Q: What does HSE06+BSE give for BaSeP2O8 (C2/m)?
A: The binding energy of the lowest direct exciton is 0.838 eV, the energy of the lowest bright exciton is 3.726 eV and the refractive index at 589 nm with excitons is 1.983.

Q: What does HSE06+BSE give for beryllium peroxide (BeO2) (Pa-3, No. 205)?
A: The binding energy of the lowest direct exciton is 2.163 eV, the energy of the lowest bright exciton is 4.945 eV and the refractive index at 589 nm with excitons is 1.907.

Q: What does G0W0+BSE give for wolframite indium niobate (+1.5% uniaxial strain along [010])?
A: The binding energy of the lowest direct exciton is 0.521 eV.

Q: What does HSE06+BSE give for BiBa2KO5 (Immm, No. 71) (-2% biaxial strain in the (010) plane)?
A: The binding energy of the lowest direct exciton is 0.916 eV.